MgAl$_2$SiC$_3$ (space group Pnma) by HSE06 => calculated energy band gap 2.9 eV
Hg3O2Cl2 (space group P21/c) by r2SCAN with spin–orbit coupling (remark: The undoped crystal's own electrons and holes change the coefficient by 10 μV/K or more up to 10¹⁹ per cm³ at 600 K and up to 10²⁰ at 900 K, and the second set's often at heavier doping and lower temperature too. Those values, of which some even have their sign reversed, hang on the gap, and on giving electrons and holes the same relaxation time. r2SCAN usually makes a gap too narrow. HSE06 gives these bands a gap of 1.29 eV) => intrinsic σ/τ along the most conductive axis at 300 K 0.00015 ×10¹⁸ per Ω m s, intrinsic σ/τ along the most conductive axis at 600 K 0.070 ×10¹⁸ per Ω m s, intrinsic σ/τ along the most conductive axis at 900 K 0.67 ×10¹⁸ per Ω m s, second-largest eigenvalue of the σ/τ tensor at zero doping and 300 K 0.00012 ×10¹⁸ per Ω m s, second-largest eigenvalue of the σ/τ tensor at zero doping and 600 K 0.056 ×10¹⁸ per Ω m s, second-largest eigenvalue of the σ/τ tensor at zero doping and 900 K 0.55 ×10¹⁸ per Ω m s
A15 W$_3$Si (space group Pm$\bar{3}$n) by r2SCAN => reflectance at 450 nm 58 %, reflectance at 550 nm 56 %, reflectance at 633 nm 52 %, reflectance at 650 nm 51 %
Ti$_2$FeCoSb$_2$ (space group R3m) by r2SCAN => Fe-projected spin moment magnitude from a calculation with spin-orbit coupling 1.85 μ_B, net spin moment with SOC 0.99 μB per formula unit
amorphous TiO2, Tl on Ti's site by HSE06 (remark: this method missed its lab check; a learned potential made the glass) => spread (1σ) across sites of the vertical defect level above E$_v$ for charge 0 to -1 0.12 eV, spread (1σ) across sites of the vertical defect level above E$_v$ for charge -2 to -1 0.55 eV, spread (1σ) across sites of the vertical defect level above E$_v$ for charge -2 to -3 0.42 eV, spread (1σ) across sites of the vertical defect level above E$_v$ for charge -3 to -2 0.61 eV
RhIrIn2 (space group Fm-3m) by HSE06 => calculated energy band gap 0.0 eV
Zr2AcLiN4 (space group #63) by r2SCAN => electron occupation of the 6d subshell per actinium atom 1.4, Ac 6d-band center vs. VBM (occupied states) -2.49 eV, electron occupation of the 5f subshell per actinium atom 0.5, Ac 5f-band center vs. VBM (occupied states) -1.93 eV, electron occupation of the 4d subshell per zirconium atom 2.1, Zr 4d-band center vs. VBM (occupied states) -2.78 eV
Ba$_3$Mg$_3$Pd$_3$Zn$_2$Cd (space group Cm) by PBEsol => bulk modulus K 39 GPa
RuCuZn (space group P4/nmm) by r2SCAN => electron occupation of the 4d subshell per ruthenium atom 7.4, centre of gravity of the occupied Ru 4d states with respect to the Fermi energy -2.94 eV, electron occupation of the 3d subshell per copper atom 9.8, centre of gravity of the occupied Cu 3d states with respect to the Fermi energy -3.14 eV, electron occupation of the 3d subshell per zinc atom 10, centre of gravity of the occupied Zn 3d states with respect to the Fermi energy -7.44 eV
(SF3)(BF4) (space group Cmc21) by the Bethe-Salpeter equation for an X-ray absorption spectrum (on r2SCAN's bands) => S K-edge XANES first-peak cross section (BSE) 1.48 Mb
ScHf2B6 (space group P6/mmm) by r2SCAN+D3(BJ)-ATM => heat of formation -1.1 eV per atom
CdZrI$_6$ (space group P$\bar{3}$1m) by r2SCAN+rVV10 => distance to the convex hull 34 meV atom⁻¹, energy of cohesion 2.90 eV per atom, mass per unit volume 5.08 g/cc, ΔE$_f$ with SOC -0.880 eV per atom